Formula	Symmetry	Theory	Result
Ti4Fe2Si5	Ibam	DFT (r2SCAN)	resistivity times mean free path along worst axis 67.0 ×10⁻¹⁶ Ω m²
orthorhombic Sr$_{2}$PtAu$_{3}$	Pmm2, No. 25	DFT (r2SCAN)	resistivity times mean free path along worst axis 36.3 ×10⁻¹⁶ Ω m²
hexagonal Ba$_{5}$In$_{5}$Sn	P$\bar{6}$m2, No. 187	DFT (r2SCAN)	resistivity times mean free path along worst axis 67.4 ×10⁻¹⁶ Ω m²
tetragonal Y$_{4}$Ru$_{3}$Au	P4/mmm, No. 123	DFT (r2SCAN)	resistivity times mean free path along worst axis 16.2 ×10⁻¹⁶ Ω m²
orthorhombic CaAgIn$_{2}$	Cmcm, No. 63	DFT (r2SCAN)	resistivity times mean free path along worst axis 28.8 ×10⁻¹⁶ Ω m²
monoclinic Ag$_{5}$Au$_{12}$Ga$_{2}$	C2/m, No. 12	DFT (r2SCAN)	resistivity times mean free path along worst axis 20.1 ×10⁻¹⁶ Ω m²
orthorhombic Ba$_{2}$MgIn$_{3}$	Fmmm, No. 69	DFT (r2SCAN)	resistivity times mean free path along worst axis 61.4 ×10⁻¹⁶ Ω m²
tetragonal RhIrAl$_{2}$	P4/mmm, No. 123	DFT (r2SCAN)	resistivity times mean free path along worst axis 20.3 ×10⁻¹⁶ Ω m²
CaPd7Te2	I4/mmm	DFT (r2SCAN)	resistivity times mean free path along worst axis 18.6 ×10⁻¹⁶ Ω m²
monoclinic ScAu$_{2}$Zn$_{2}$	P2$_{1}$/m, No. 11	DFT (r2SCAN)	resistivity times mean free path along worst axis 28.7 ×10⁻¹⁶ Ω m²
monoclinic Rh$_{2}$PtSn$_{4}$	C2/m, No. 12	DFT (r2SCAN)	resistivity times mean free path along worst axis 32.4 ×10⁻¹⁶ Ω m²
ψ-Au$_{3}$In$_{2}$	-	DFT (r2SCAN)	resistivity times mean free path along worst axis 15.2 ×10⁻¹⁶ Ω m²
NiIr5	Amm2	DFT (r2SCAN)	resistivity times mean free path along worst axis 14.8 ×10⁻¹⁶ Ω m²
tetragonal VMnRh$_{4}$Ga$_{2}$	P4/mmm, No. 123	DFT (r2SCAN)	resistivity times mean free path along worst axis 39.7 ×10⁻¹⁶ Ω m²; spin polarisation of current 50 %
rhombohedral Mg$_{2}$B	R3m, No. 160	DFT (r2SCAN)	resistivity times mean free path along worst axis 16.3 ×10⁻¹⁶ Ω m²
orthorhombic Y$_{7}$Rh$_{2}$Pd$_{2}$	Imm2, No. 44	DFT (r2SCAN)	resistivity times mean free path along worst axis 50.2 ×10⁻¹⁶ Ω m²; spin polarisation of current -12 %
rhombohedral MnPt$_{3}$Te$_{8}$	R$\bar{3}$m, No. 166	r2SCAN+rVV10	resistivity times mean free path along worst axis 40.4 ×10⁻¹⁶ Ω m²; spin polarisation of current 23 %
Ni5Pt	Amm2	DFT (r2SCAN)	resistivity times mean free path along worst axis 9.00 ×10⁻¹⁶ Ω m²; spin polarisation of current 49 %
RhPd2Pt	P63/mmc	DFT (r2SCAN)	resistivity times mean free path along worst axis 17.2 ×10⁻¹⁶ Ω m²
Pd7InSb2P2	I4/mmm	DFT (r2SCAN)	resistivity times mean free path along worst axis 52.9 ×10⁻¹⁶ Ω m²
Sc2IrAl3	P63/mmc	DFT (r2SCAN)	resistivity times mean free path along worst axis 60.6 ×10⁻¹⁶ Ω m²; spin polarisation of current 3 %
tetragonal CaIrSn	P4/nmm, No. 129	DFT (r2SCAN)	resistivity times mean free path along worst axis 28.5 ×10⁻¹⁶ Ω m²
monoclinic InGaBi	P2$_{1}$/m, No. 11	r2SCAN+rVV10	resistivity times mean free path along worst axis 13.7 ×10⁻¹⁶ Ω m²
orthorhombic YMg$_{7}$Ag$_{5}$	Imm2, No. 44	DFT (r2SCAN)	resistivity times mean free path along worst axis 16.3 ×10⁻¹⁶ Ω m²